Task: estimate the DFT-r2SCAN result for Hf2FeIr2CuGa2 (P-4m2).
Answer: nearest-neighbour bond length d(Fe–Ga) 2.68 Å, nearest-neighbour bond length d(Ir–Ga) 2.68 Å, nearest-neighbour bond length d(Hf–Fe) 2.69 Å, nearest-neighbour bond length d(Hf–Ir) 2.69 Å and nearest-neighbour bond length d(Hf–Cu) 2.71 Å

Q: What does r²SCAN+U+rVV10 give for MnZrI6 (P-31c)?
A: The nearest-neighbour bond length d(Zr–I) is 2.87 Å and the nearest-neighbour bond length d(Mn–I) is 2.90 Å.

Task: estimate the DFT-r2SCAN result for Ti3Al5 (Cmmm).
Answer: nearest-neighbour bond length d(Ti–Al) 2.74 Å and NN Al–Al separation 2.78 Å

Task: estimate the r²SCAN+rVV10 result for C16H8Ag2F6N2O4 (C2/c).
Answer: nearest-neighbour bond length d(C–H) 1.08 Å, nearest-neighbour bond length d(C–O) 1.24 Å, nearest-neighbour bond length d(C–F) 1.33 Å, nearest-neighbour bond length d(C–N) 1.34 Å and nearest-neighbour bond length d(Ag–N) 2.22 Å

Task: estimate the DFT-r2SCAN result for Y2Pd3AuGa4 (P-4m2).
Answer: nearest-neighbour bond length d(Pd–Ga) 2.42 Å, nearest-neighbour bond length d(Au–Ga) 2.55 Å and nearest-neighbour bond length d(Y–Pd) 3.20 Å

Q: What does r²SCAN+rVV10 give for Sb3AsSe6 (P21/m)?
A: The nearest-neighbour bond length d(As–Se) is 2.42 Å and the nearest-neighbour bond length d(Sb–Se) is 2.60 Å.

Task: estimate the DFT-r2SCAN result for K2PdCl4F2 (I4/mmm).
Answer: nearest-neighbour bond length d(Pd–F) 1.94 Å, nearest-neighbour bond length d(Pd–Cl) 2.31 Å and nearest-neighbour bond length d(K–Cl) 3.30 Å

Task: estimate the DFT-r2SCAN result for Sr4N2Se (Cmcm).
Answer: nearest-neighbour bond length d(Sr–N) 2.54 Å and nearest-neighbour bond length d(Sr–Se) 3.00 Å

Task: estimate the DFT-r2SCAN result for Sr2P2S6 (P21/c).
Answer: nearest-neighbour bond length d(P–S) 2.02 Å and nearest-neighbour bond length d(Sr–S) 3.06 Å

Task: estimate the r²SCAN+rVV10 result for Ni5CoTe12 (C2/m).
Answer: nearest-neighbour bond length d(Co–Te) 2.53 Å and nearest-neighbour bond length d(Ni–Te) 2.56 Å

Task: estimate the DFT-r2SCAN result for Ag5SF5 (C2/m).
Answer: nearest-neighbour bond length d(Ag–F) 2.22 Å and nearest-neighbour bond length d(Ag–S) 2.41 Å

Task: estimate the r²SCAN+rVV10 result for K4SiSe4 (P42/nmc).
Answer: nearest-neighbour bond length d(Si–Se) 2.29 Å and nearest-neighbour bond length d(K–Se) 3.30 Å

Q: What does DFT-r2SCAN give for V5Al2H2 (C2/m)?
A: The nearest-neighbour bond length d(V–H) is 1.73 Å, the NN V–V separation is 2.52 Å and the nearest-neighbour bond length d(V–Al) is 2.72 Å.

Task: estimate the DFT-r2SCAN result for K3ZnF6 (P21/c).
Answer: nearest-neighbour bond length d(Zn–F) 1.87 Å and nearest-neighbour bond length d(K–F) 2.53 Å

Q: What does r²SCAN+rVV10 give for K2Gd2Sb2Se9 (C2/m)?
A: The NN Se–Se separation is 2.40 Å, the nearest-neighbour bond length d(Sb–Se) is 2.61 Å, the nearest-neighbour bond length d(Gd–Se) is 2.91 Å and the nearest-neighbour bond length d(K–Se) is 3.28 Å.

Task: estimate the DFT-r2SCAN result for Mg3Ga8 (C2/m).
Answer: NN Ga–Ga separation 2.50 Å and nearest-neighbour bond length d(Mg–Ga) 2.74 Å

Task: estimate the DFT-r2SCAN result for VIrP (Pnma).
Answer: nearest-neighbour bond length d(Ir–P) 2.28 Å and nearest-neighbour bond length d(V–P) 2.47 Å

Task: estimate the r²SCAN+rVV10 result for Mn2HfSe6 (C2/m).
Answer: nearest-neighbour bond length d(Mn–Se) 2.46 Å and nearest-neighbour bond length d(Hf–Se) 2.65 Å

Q: What does DFT-r2SCAN give for Sc3As2 (Pnma)?
A: The nearest-neighbour bond length d(Sc–As) is 2.68 Å.

Task: estimate the DFT-r2SCAN result for Ti5AlTe2 (I4/mcm).
Answer: NN Al–Al separation 2.62 Å, NN Ti–Ti separation 2.62 Å, nearest-neighbour bond length d(Ti–Al) 2.73 Å and nearest-neighbour bond length d(Ti–Te) 2.74 Å

Q: What does DFT-r2SCAN give for Sc2Ag2C (R-3m)?
A: The nearest-neighbour bond length d(Sc–C) is 2.27 Å and the NN Ag–Ag separation is 2.84 Å.

Q: What does DFT-r2SCAN give for Na2AsH (I4mm)?
A: The nearest-neighbour bond length d(As–H) is 1.54 Å and the nearest-neighbour bond length d(Na–H) is 2.57 Å.

Task: estimate the DFT-r2SCAN result for La2RhAuZn (P21/m).
Answer: nearest-neighbour bond length d(Rh–Zn) 2.55 Å, nearest-neighbour bond length d(Au–Zn) 2.73 Å and nearest-neighbour bond length d(La–Rh) 2.85 Å

Task: estimate the DFT-r2SCAN result for Y7InS5 (Cmcm).
Answer: nearest-neighbour bond length d(Y–S) 2.71 Å and nearest-neighbour bond length d(Y–In) 3.09 Å